DFT results

crystal & symmetry & functional & remark & result \\
\hline
CdCl2-type NiBr$_2$ & - & r2SCAN+rVV10 & - & unit cell volume (hexagonal axes) 228.3 Å³; number of atoms in the cell 9 \\
hexagonal ReB$_2$ & - & MACE-MPA-0 (machine-learned potential) & - & unit-cell volume (Z = 2) 55.55 Å³ \\
RbYO$_2$ (rubidium yttrium oxide) & R$\bar{3}$m & r2SCAN+rVV10 & - & cell volume V (hexagonal axes) 202.3 Å³; number of formula units Z 3 \\
V3Cr3Ge2 & R32 & r2SCAN & - & unit-cell volume (hexagonal axes) 297.9 Å³; number of formula units Z 3 \\
MgZn$_2$S$_3$ (magnesium zinc sulfide) & P$\bar{4}$m2 & BEEF-vdW & - & volume of the unit cell (Z = 2) 256.4 Å³ \\
Na$_8$S$_3$O & Pm$\bar{3}$m & r2SCAN+rVV10 & - & unit cell volume (12 atoms) 242.3 Å³; volume per atom 20.19 Å³ \\
Ru$_3$Zn intermetallic & Imm2 & PBEsol & - & unit-cell volume (8 atoms) 107.5 Å³ \\
Y$_2$Ir$_3$Ge$_5$ (yttrium iridium germanide) & Ibam & r2SCAN & - & volume of the unit cell (40 atoms) 717.6 Å³ \\
MgZnO$_2$ (magnesium zinc oxide) & R$\bar{3}$m & rev-vdW-DF2 & - & unit cell volume (hexagonal axes) 118.5 Å³; number of formula units Z 3; volume per atom 9.874 Å³ \\
Ba2CaO3 & Immm & PBEsol & - & volume of the unit cell 218.6 Å³; number of atoms in the cell 12 \\
AlB2-type TaB2 & P6/mmm & AM05 & - & unit-cell volume (3 atoms) 27.02 Å³ \\
BeZnSe$_2$ (beryllium zinc selenide) & P1 & PBEsol & doubtful: it relaxed to a cell whose proportions differ from the given one's by over 8% & volume of the conventional unit cell (Z = 2) 156.0 Å³ \\
ordered PbS$_{0.25}$Se$_{0.75}$ & I4/mmm & PBEsol & - & unit-cell volume 888.6 Å³; number of atoms in the cell 32 \\
FeNi2Te3 & R-3c & PBEsol & - & unit cell volume (hexagonal axes) 621.9 Å³; number of formula units Z 6; volume per atom 17.27 Å³ \\
LiH$_3$O$_2$ & C2/m & rVV10 & - & cell volume (Z = 4) 182.5 Å³; volume per atom 7.603 Å³ \\
PdSn$_4$ intermetallic & Ccce & PBE & - & unit cell volume 499.4 Å³; number of formula units Z 4; volume per atom 24.97 Å³ \\